{"formula": "Mg2CdHg4Te7", "sg": "R3m", "xc": "PBEsol", "unit cell volume (hexagonal axes) [Å³]": 1437, "number of atoms in the cell": 42}
{"formula": "Bi2Se3", "sg": "Pnma", "xc": "MACE-MPA-0+D3(BJ) (machine-learned potential)", "volume of the unit cell (Z = 4) [Å³]": 558.1}
{"formula": "ZnTa₂O₆ (zinc tantalum oxide)", "sg": "Pbcn, No. 60", "xc": "r2SCAN", "unit cell volume (36 atoms) [Å³]": 407.5}
{"formula": "PtCu", "sg": "P-6m2", "xc": "PBEsol", "cell volume V (2 atoms) [Å³]": 26.90}
{"formula": "intermetallic Sc₅Zn₄Al", "sg": "P4/mmm, No. 123", "xc": "PBEsol", "cell volume [Å³]": 181.5, "number of atoms in the cell": 10}
{"formula": "Hf₄AuC₂S", "sg": "P6̄m2, No. 187", "xc": "r2SCAN", "conventional cell volume [Å³]": 125.1, "number of atoms in the cell": 8}
{"formula": "Hg₂Mn₃Se₄Te", "sg": "Imm2, No. 44", "xc": "PBEsol", "volume of the conventional unit cell [Å³]": 545.3, "number of atoms in the cell": 20}
{"formula": "Cs₄H₄S₂TeSe", "sg": "Cm, No. 8", "xc": "PBEsol", "conventional cell volume (Z = 2) [Å³]": 784.0, "volume per atom [Å³]": 32.67}